Task: estimate the PET-OMat-S (machine-learned potential) result for thortveitite (Sc2Si2O7) (C2/m) (+1.5% biaxial strain in the (100) plane).
Answer: strain energy per atom 3.959 meV per atom and mean in-plane stress (negative in compression) 3.570 GPa

Task: estimate the PET-MAD-S 1.6+D3(BJ) (machine-learned potential) result for K2NaLiSSe (Pmm2, No. 25) (ε_biax = +1% in the (100) plane, all other strains zero).
Answer: strain energy per atom 0.980 meV per atom and mean in-plane stress (negative in compression) 0.627 GPa

Q: What does PET-MAD-S 1.6 (machine-learned potential) give for Au6InSb (Pmm2, No. 25) (+1.5% uniaxial deformation along [100]) (remark: doubtful: it relaxed to a cell whose proportions differ from the given one's by over 8%)?
A: The strain energy per atom is 0.408 meV per atom and the uniaxial stress σ (positive in tension) is 0.435 GPa.

Q: What does BEEF-vdW give for W3MoS4O4 (Pm, No. 6) (-2% uniaxial deformation along [100])?
A: The strain energy per atom is 5.841 meV per atom and the uniaxial stress σ (positive in tension) is -5.791 GPa.

Q: What does r²SCAN give for W3MoO12 (I4mm, No. 107) ((110) in-plane biaxial strain of +1%)?
A: The strain energy per atom is 1.660 meV per atom and the mean in-plane stress (negative in compression) is 2.163 GPa.

Task: estimate the HSE result for PtGe2 (Pnnm, No. 58) ((001) in-plane biaxial strain of +2%) (remark: doubtful).
Answer: strain energy per atom 13.19 meV per atom

Q: What does GGA-PBEsol give for antifluorite Mg2Si (+2% uniaxial deformation along [111])?
A: The strain energy per atom is 2.768 meV per atom and the uniaxial stress σ (positive in tension) is 2.074 GPa.

Task: estimate the PET-OMat-S (machine-learned potential) result for Zr3TaC2N2 (R-3m) (+3% biaxial strain in the (0001) plane, other dimensions held).
Answer: strain energy per atom 36.78 meV per atom and mean in-plane stress (negative in compression) 15.19 GPa

Q: What does CHGNet 0.3.0 (machine-learned potential) give for SrNiCoSn2 (P4/nmm, No. 129) ((001) in-plane biaxial strain of +0.5%)?
A: The strain energy per atom is 0.201 meV per atom and the mean in-plane stress (negative in compression) is 0.324 GPa.

Q: What does MACE-MPA-0 (machine-learned potential) give for KAg2SbSe4 (I-42m, No. 121) ((100) in-plane biaxial strain of +0.5%)?
A: The strain energy per atom is -0.015 meV per atom and the mean in-plane stress (negative in compression) is 0.034 GPa.

Task: estimate the r²SCAN result for TaNO (C2/m, No. 12) (-4.5% uniaxial deformation along [001]).
Answer: strain energy per atom 25.10 meV per atom and uniaxial stress σ (positive in tension) -12.54 GPa

Q: What does PET-OMat-S+D3(BJ) (machine-learned potential) give for BaBF5 (Pmn21) (+1% biaxial strain in the (001) plane)?
A: The strain energy per atom is 0.721 meV per atom and the mean in-plane stress (negative in compression) is 0.811 GPa.

Q: What does GGA-PBEsol give for Mg2CdZnO4 (P4mm, No. 99) ((001) in-plane biaxial strain of -1.5%)?
A: The strain energy per atom is 2.789 meV per atom and the mean in-plane stress (negative in compression) is -2.300 GPa.

Q: What does SevenNet-0 (machine-learned potential) give for Ni7Sn (P-6m2) (-1.2% biaxial strain in the (0001) plane)?
A: The strain energy per atom is 3.673 meV per atom and the mean in-plane stress (negative in compression) is -4.298 GPa.

Q: What does GGA-PBEsol give for La2Au6Al (P-3m1) (-1.6% uniaxial strain along [0001]) (remark: doubtful)?
A: The strain energy per atom is 0.978 meV per atom.

Q: What does SevenNet-0 (machine-learned potential) give for PdAuAgIn (I-4m2) (-1.2% biaxial strain in the (100) plane)?
A: The strain energy per atom is 1.280 meV per atom and the mean in-plane stress (negative in compression) is -0.966 GPa.